GeBiSbTe₄ [Cm, no. 8] / rev-vdW-DF2 / unit-cell volume (28 atoms) 893.5 Å³ / volume per atom 31.91 Å³
NaAgO$_2$ [C2/m] / r²SCAN / unit cell volume 103.3 Å³ / number of formula units Z 2
LaV$_2$Al$_{20}$ [Fd$\bar{3}$m] / PBE+D3 / conventional cell volume 2986 Å³ / number of formula units Z 8 / volume per atom 16.23 Å³
Li3IrH4 [Cmcm] / r²SCAN / conventional cell volume 295.0 Å³ / number of atoms in the cell 32
A15 Mo$_3$Ge / r²SCAN / unit cell volume (8 atoms) 120.2 Å³
BaRu$_2$AsP [I4mm] / SOGGA / cell volume (10 atoms) 196.6 Å³ / volume per atom 19.66 Å³
CoPd$_2$GeSb$_7$ [P1] / r²SCAN / unit cell volume 251.7 Å³ / number of atoms in the cell 11
MgOsB [Fddd] / PBE / cell volume 645.6 Å³ / number of formula units Z 16 / volume per atom 13.45 Å³
MoSTe [R3m] / rev-vdW-DF2 / conventional cell volume (hexagonal axes) 195.7 Å³ / number of formula units Z 3
Hf$_2$NbTiO$_8$ [P$\bar{4}$2m] / PBE / conventional cell volume 129.8 Å³ / number of atoms in the cell 12
CuAuSe [Cmcm] / r²SCAN+rVV10 / volume of the unit cell 236.0 Å³ / number of atoms in the cell 12 / volume per atom 19.67 Å³
WCu7 [Fm-3m] / r²SCAN / unit cell volume (32 atoms) 391.4 Å³